Simulation summary

1. Ti$_{3}$Mn$_{5}$ (Im-3m): DFT-LDA mean density of states in a window of roughly ±0.4 eV centred on E$_{F}$ 0.989 states/eV per atom
2. ordered HfZr$_{0.5}$Ti$_{0.5}$N (Pm), superlattice with 1/1 periodicity: r2SCAN+SOC mean density of states in a window of roughly ±0.4 eV centred on E$_{F}$ 0.665 states/eV per atom
3. Zr2TiNb3N6 (P3m1), neutral Ti-on-Nb antisite (site 2 of 3), 48-atom cell: optB88-vdW mean density of states in a window of roughly ±0.4 eV centred on E$_{F}$ 0.381 states/eV per atom
4. Mg2Cr2Fe4B7C (Fmm2), middle pair: r²SCAN (remark: doubtful: the cells may be in different spin or electronic states, so their differences needn't come from the stated change) mean density of states in a window of roughly ±0.4 eV centred on E$_{F}$ 0.440 states/eV per atom, DOS spin polarization near E$_{F}$ 0.94 %, net magnetic moment of the simulation cell (spin only) 17.4 μ_B
5. Y$_{2}$Au$_{3}$AgGa$_{4}$ (P-4m2), $\mathrm{Y_{i}}^{0}$ center, 30-atom simulation cell: GGA-PBEsol mean density of states in a window of roughly ±0.4 eV centred on E$_{F}$ 0.388 states/eV per atom
6. Cs$_{2}$KPb$_{2}$Cl$_{8}$ (P-1): SOGGA (remark: doubtful: the average over energy may be far from the value at the Fermi level itself, and can even change the other way) mean density of states in a window of roughly ±0.4 eV centred on E$_{F}$ 0.297 states/eV per atom
7. CrAl$_{2}$ (Cmcm): GGA-PBEsol mean density of states in a window of roughly ±0.4 eV centred on E$_{F}$ 0.511 states/eV per atom, highest spin moment of any atom 1.827 μ_B
8. Ti$_{5}$Mo$_{3}$C$_{2}$N$_{2}$ (C2): r2SCAN+SOC mean density of states in a window of roughly ±0.4 eV centred on E$_{F}$ 0.597 states/eV per atom
9. TaNb$_{2}$Hg$_{6}$In$_{3}$ (Cmmm): GGA-PBEsol mean density of states in a window of roughly ±0.4 eV centred on E$_{F}$ 0.584 states/eV per atom
10. Ta$_{3}$VCr$_{8}$ (P-4m2): GGA-PBEsol mean density of states in a window of roughly ±0.4 eV centred on E$_{F}$ 1.110 states/eV per atom, Hill-averaged shear modulus G$_{H}$ 80.69 GPa, Young's modulus (Voigt–Reuss–Hill average) 219.1 GPa, second-order elastic constant C$_{11}$ 370.8 GPa, second-order elastic constant C$_{12}$ 189.8 GPa, second-order elastic constant C$_{13}$ 209.7 GPa
11. MgIn$_{2}$Hf$_{3}$Ir$_{6}$ (Immm): r²SCAN mean density of states in a window of roughly ±0.4 eV centred on E$_{F}$ 0.228 states/eV per atom, highest zone-center phonon frequency of the computed cell 317.6 1/cm, mixing energy relative to MgHfIr$_{2}$ and InHfIr$_{2}$ in the Fm-3m structure 11.84 meV atom⁻¹
12. Y$_{3}$As$_{2}$Bi (P-3m1): OFR2 mean density of states in a window of roughly ±0.4 eV centred on E$_{F}$ 0.185 states/eV per atom
13. A15 Cr$_{3}$Si, $\mathrm{Pd_{Cr}}$ center, 1/24 substitution: HSE mean density of states in a window of roughly ±0.4 eV centred on E$_{F}$ 0.504 states/eV per atom
14. BaCaPdAg (C2): vdW-DF mean density of states in a window of roughly ±0.4 eV centred on E$_{F}$ 0.490 states/eV per atom
15. MnCoPd$_{2}$Fe$_{8}$ (I4mm): r²SCAN mean density of states in a window of roughly ±0.4 eV centred on E$_{F}$ 0.600 states/eV per atom, DOS spin polarization near E$_{F}$ -56.52 %, highest spin moment of any atom 3.874 μ_B
16. TaWS2Se2 (R3m): HSE mean density of states in a window of roughly ±0.4 eV centred on E$_{F}$ 0.302 states/eV per atom
17. MnRu$_{4}$Ir (Pm): r²SCAN mean density of states in a window of roughly ±0.4 eV centred on E$_{F}$ 0.928 states/eV per atom, DOS spin polarization near E$_{F}$ 8.64 %, highest spin moment of any atom 3.126 μ_B
18. Cu$_{2}$In (Fd-3m): r2SCAN+SOC (remark: doubtful) mean density of states in a window of roughly ±0.4 eV centred on E$_{F}$ 0.268 states/eV per atom
19. HfPdSi (P2$_{1}$/m): GGA-PBEsol mean density of states in a window of roughly ±0.4 eV centred on E$_{F}$ 0.314 states/eV per atom
20. BaCu$_{2}$InS$_{4}$ (I-42m), $\mathrm{In_{Ba}}^{0}$ center, 32-atom simulation cell: HSE (remark: doubtful: the average over energy may be far from the value at the Fermi level itself, and can even change the other way) mean density of states in a window of roughly ±0.4 eV centred on E$_{F}$ 0.238 states/eV per atom
21. Cr5Mn (Cmmm): GGA-PBEsol (remark: doubtful: two programs disagree under PBEsol) mean density of states in a window of roughly ±0.4 eV centred on E$_{F}$ 1.013 states/eV per atom, highest spin moment of any atom 0.517 μ_B
22. Zr$_{3}$In$_{2}$Al (P4/mmm), $\mathrm{Al_{Zr}}^{0}$ center (next to 8 In and 4 Zr), 24-atom simulation cell: HSE mean density of states in a window of roughly ±0.4 eV centred on E$_{F}$ 0.446 states/eV per atom
23. Sc$_{3}$NiGa$_{3}$Si$_{2}$ (P31m), $\mathrm{v_{Sc}}^{0}$ center, 27-atom simulation cell: DFT-LDA mean density of states in a window of roughly ±0.4 eV centred on E$_{F}$ 0.412 states/eV per atom
24. IrCo$_{2}$Pt$_{2}$ (P4/n): BEEF-vdW mean density of states in a window of roughly ±0.4 eV centred on E$_{F}$ 1.254 states/eV per atom, DOS spin polarization near E$_{F}$ -23.42 %, highest spin moment of any atom 1.820 μ_B